AgPd₂Se₃ [P-3m1] by r2SCAN meta-GGA -> D(EF) 0.053 per eV per atom
La₂AsBi [R-3m] by DFT (PBEsol) -> bulk modulus B0 61 GPa
Ba₂Ag₈S₇ [Pmn2₁] by r2SCAN meta-GGA -> calculated band-gap energy 1.42 eV
Hf₅Ru₃ [P4/mmm] by HISS -> calculated band-gap energy 0.00 eV
Cu2GaAlSe4 [I-42m], interstitial H, in the growth that favours it most by r²SCAN with HSE06 band edges -> defect formation energy at the valence band maximum (q = +1) 1.24 eV, defect formation energy at the valence band maximum (q = -1) 2.78 eV
β-In₀.₂₅Ga₁.₇₅O₃/β-Ga₂O₃ heterostructure on β-Al₀.₅In₀.₅GaO₃(010) by a dielectric-dependent hybrid+SOC (remark: this method failed a lab check: barrier for holes) -> valence band lineup (β-In₀.₂₅Ga₁.₇₅O₃ measured from β-Ga₂O₃) -0.0805 eV
Cr₃SnS₈ [R-3m] by r2SCAN meta-GGA -> 3d-projected electron count per Cr site in the occupied bands 4.7, occupied Cr 3d band center relative to the Fermi level -2.16 eV, 5s-projected electron count per Sn site in the occupied bands 1.2, occupied Sn 5s band center relative to the Fermi level -7.94 eV, 5p-projected electron count per Sn site in the occupied bands 2.0, 3p-projected electron count per S site in the occupied bands 4.5
HfCu₄Zn [F-43m], uniaxial strain ε = -0.5% along [110] by DFT-LDA -> density of electronic states g(E) within roughly 0.2 eV on either side of the Fermi level 0.196 states/eV per atom